Calculated properties

When Li2LaNpO6 (R-3) is calculated with r2SCAN + spin-orbit coupling, the spin splitting of the valence band is 0.00 meV, the valence-band spin-splitting coefficient α is 0.00 eV Å, the spin splitting of the conduction band is 0.00 meV and the spin-splitting coefficient α_CB is 0.00 eV Å.
When Y2GeS5 (P2_1/c) is calculated with r2SCAN + spin-orbit coupling, the spin splitting of the valence band is 0.00 meV, the valence-band spin-splitting coefficient α is 0.00 eV Å, the spin splitting of the conduction band is 0.00 meV and the spin-splitting coefficient α_CB is 0.00 eV Å.
We ran r2SCAN + spin-orbit coupling on UOF4 (R3m) and found that its spin splitting of the valence band is 72 meV and its spin splitting of the conduction band is 86 meV.
We ran r2SCAN + spin-orbit coupling on HgSbI (C2/m) and found that its spin splitting of the valence band is 0.00 meV, its valence-band spin-splitting coefficient α is 0.00 eV Å, its spin splitting of the conduction band is 0.00 meV and its spin-splitting coefficient α_CB is 0.00 eV Å.
We ran r2SCAN + spin-orbit coupling on PtC4O2N2H10Cl2 (P-1) and found that its spin splitting of the valence band is 0.00 meV, its valence-band spin-splitting coefficient α is 0.00 eV Å, its spin splitting of the conduction band is 0.00 meV and its spin-splitting coefficient α_CB is 0.00 eV Å.
We ran r2SCAN + spin-orbit coupling on BaHfN2 (I-42d) and found that its spin splitting of the valence band is 0.00 meV and its spin splitting of the conduction band is 24 meV.
When Cd3Tl2Sb3 (C2/m) is calculated with r2SCAN + spin-orbit coupling, the spin splitting of the valence band is 0.00 meV, the valence-band spin-splitting coefficient α is 0.00 eV Å, the spin splitting of the conduction band is 0.00 meV and the spin-splitting coefficient α_CB is 0.00 eV Å.
We ran r2SCAN + spin-orbit coupling on Cs5AsS4Cl2 (Amm2) and found that its spin splitting of the valence band is 1 meV and its spin splitting of the conduction band is 1 meV.